We ran r2SCAN meta-GGA on ordered Cd$_{0.4}$Zn$_{0.6}$Se [I$\bar{4}$m2, No. 119] and found that its ρ is 5.41 g/cm^3, its energy above the lowest-energy combination of other phases is 14 meV per atom and its cohesive energy (E$_{coh}$) is 2.72 eV per atom.

We ran r2SCAN+rVV10 on amorphous Al53Hf29Si18 oxide (remark: a learned potential made the glass) and found that its mass density is 5.07 g/cm^3.

When Al$_3$BC$_3$ [Pnma, No. 62] is calculated with r2SCAN meta-GGA, the ρ is 2.66 g/cm^3, the energy above the lowest-energy combination of other phases is -30 meV per atom and the cohesive energy (E$_{coh}$) is 5.91 eV per atom. Measurements on Al3BC3 (phase not stated) find a density of 2.58 g/cm³ (ceramic).

We ran r2SCAN+rVV10 on amorphous AsTeSe (atomic ratio As:Te:Se = 25:49:26) (remark: a learned potential made the glass) and found that its mass density is 5.17 g/cm^3.

When Ti$_3$(CN$_2$)$_4$ [P6$_3$/mmc, No. 194] is calculated with r2SCAN meta-GGA, the ρ is 3.03 g/cm^3, the energy above the lowest-energy combination of other phases is 296 meV per atom, the cohesive energy (E$_{coh}$) is 6.03 eV per atom and the total DOS at the Fermi energy is 0.15 per eV per atom.

When Ta$_2$MoB$_4$ [Immm, No. 71] is calculated with r2SCAN meta-GGA, the ρ is 11.75 g/cm^3, the nearest-neighbor distance averaged over all atoms is 2.045 Å, the cell parameter a is 3.112 Å, the b is 3.271 Å, the c is 13.91 Å and the average distance from the Mo site to its 12 nearest neighbors is 2.440 Å.

When ordered Zn$_{0.5}$Cd$_{0.5}$S$_{0.5}$Se$_{0.25}$Te$_{0.25}$ [Fmm2, No. 42] is calculated with r2SCAN meta-GGA, the ρ is 5.131 g/cm^3 and the nearest-neighbor distance averaged over all atoms is 2.471 Å.

We ran HSE06 hybrid DFT on orthorhombic CsSnBr3 [Pnma] and found that its ρ is 4.238 g/cm^3, its nearest-neighbor distance averaged over all atoms is 3.047 Å, its cell parameter a is 9.857 Å, its b is 4.564 Å, its c is 17.11 Å and its average distance from the Sn site to its 6 nearest neighbors is 3.060 Å.

We ran r2SCAN+U on Zn$_2$Co$_3$O$_8$ [P6$_3$mc, No. 186] and found that its ρ is 5.69 g/cm^3 and its energy above the lowest-energy combination of other phases is 112 meV per atom.

When ordered Ga$_{0.2}$Al$_{0.8}$ [P$\bar{3}$m1, No. 164] is calculated with r2SCAN meta-GGA, the ρ is 3.63 g/cm^3, the energy above the lowest-energy combination of other phases is 21 meV per atom, the cohesive energy (E$_{coh}$) is 3.42 eV per atom and the total DOS at the Fermi energy is 0.37 per eV per atom.

When amorphous Zr$_{31.4}$Al$_{2.4}$O$_{66.3}$ is calculated with r2SCAN+rVV10 (remark: a learned potential made the glass), the mass density is 5.416 g/cm^3, the Young's modulus of elasticity is 143.756 GPa, the mean cation coordination number is 6.475, the avg. bond length is 2.117 Å and the E$_{form}$ is -3.640 eV per atom.

We ran r2SCAN meta-GGA on Ba$_3$Sc$_2$O$_5$Cl$_2$ [I4/mmm, No. 139] and found that its ρ is 4.96 g/cm^3, its energy above the lowest-energy combination of other phases is -16 meV per atom and its cohesive energy (E$_{coh}$) is 5.95 eV per atom.

We ran r2SCAN+U on Na3MoO4 [P2/c] and found that its ρ is 4.02 g/cm^3 and its energy above the lowest-energy combination of other phases is 20 meV per atom.

We ran r2SCAN meta-GGA on ScHf$_2$ZrC$_2$N$_2$ [R$\bar{3}$m, No. 166] and found that its ρ is 9.31 g/cm^3, its energy above the lowest-energy combination of other phases is 8 meV per atom, its cohesive energy (E$_{coh}$) is 7.51 eV per atom and its total DOS at the Fermi energy is 0.12 per eV per atom.

When cubic rubidium calcium fluoride is calculated with r2SCAN+rVV10, the ρ is 3.50 g/cm^3, the energy above the lowest-energy combination of other phases is -7 meV per atom and the cohesive energy (E$_{coh}$) is 4.90 eV per atom. As measured, RbCaF3 (Pm-3m) has a density of 3.429 g/cm³ (cubic perovskite, 298 K, X-ray density).

When pilsenite (Bi4Te3) [R-3m] is calculated with DFT-LDA, the ρ is 8.79 g/cm^3, the energy above the lowest-energy combination of other phases is 0 meV per atom and the total DOS at the Fermi energy is 0.02 per eV per atom. Experimentally, Bi4Te3 (R-3m) has a density of 8.45 g/cm³ (pilsenite).

We ran r2SCAN meta-GGA on Zr12N16H [P1] (no spin) and found that its ρ is 6.87 g/cm^3, its cohesive energy (E$_{coh}$) is 6.71 eV per atom and its total DOS at the Fermi energy is 0.134 per eV per atom.

When Cu$_2$CdSnTe$_3$S [Cm, No. 8] is calculated with r2SCAN meta-GGA, the ρ is 5.78 g/cm^3, the energy above the lowest-energy combination of other phases is 31 meV per atom and the cohesive energy (E$_{coh}$) is 3.05 eV per atom.

When GdPaO4 [R-3m] is calculated with r2SCAN meta-GGA, the ρ is 9.43 g/cm^3, the energy above the lowest-energy combination of other phases is -176 meV per atom and the cohesive energy (E$_{coh}$) is 7.60 eV per atom.

We ran r2SCAN meta-GGA on ZrTlAl$_2$ [P4/mmm, No. 123] and found that its ρ is 7.510 g/cm^3, its nearest-neighbor distance averaged over all atoms is 2.994 Å, its cell parameter a is 4.315 Å, its c is 4.152 Å and its average distance from the Tl site to its 12 nearest neighbors is 3.013 Å.

We ran r2SCAN meta-GGA on Sr$_2$IrSiSe$_6$ [P$\bar{1}$, No. 2] and found that its ρ is 5.56 g/cm^3, its energy above the lowest-energy combination of other phases is 69 meV per atom and its cohesive energy (E$_{coh}$) is 4.24 eV per atom.

When Pa$_2$TlC [R$\bar{3}$m, No. 166] is calculated with r2SCAN meta-GGA, the ρ is 13.16 g/cm^3, the energy above the lowest-energy combination of other phases is -7 meV per atom, the cohesive energy (E$_{coh}$) is 5.90 eV per atom and the total DOS at the Fermi energy is 1.19 per eV per atom.

When TbYCuInC [Pmmm, No. 47] (superlattice with a 3 + 3 repeat) is calculated with GGA-PBEsol, the ρ is 7.654 g/cm^3, the nearest-neighbor distance averaged over all atoms is 2.387 Å, the cell parameter a is 3.870 Å, the b is 4.951 Å, the c is 14.88 Å and the average distance d$_{avg}$ from Y to the 2 nearest atoms is 2.500 Å.

We ran r2SCAN+U on Ni$_3$NbO$_6$ [P$\bar{3}$m1, No. 164] and found that its ρ is 5.55 g/cm^3, its energy above the lowest-energy combination of other phases is 318 meV per atom and its total DOS at the Fermi energy is 0.16 per eV per atom.